According to a hydrogen-like model (on r2SCAN's band mass), Zn on Cu's site in Cu2Ga2TeS3 (space group C2) (remark: a hydrogen-like estimate) has a dopant donor level below the conduction-band bottom of 0.02 eV and a defect's deepest level, from the nearer band edge of 0.02 eV.

According to r2SCAN meta-GGA, Co₂MnAl (space group No. 225) has a mean Bader charge (Co) of -1.19 e, a mean Bader charge (Mn) of 0.44 e and a mean Bader charge (Al) of 1.94 e.

At the r2SCAN+rVV10 level, AgPb₄O₄Cl (space group No. 85) (temperature: 300 K) shows a cubic forces at classical thermal displacements percent of harmonic of 22, a four phonon percent of heat carrying phonons scattering of 18 and a tunnelling percent of conductivity of 15.

According to r2SCAN meta-GGA, Ca₄AuZn₃ (space group No. 25) has a permittivity at 633 nm (ε1) of -11 and a permittivity at 633 nm (ε2) of 7.3.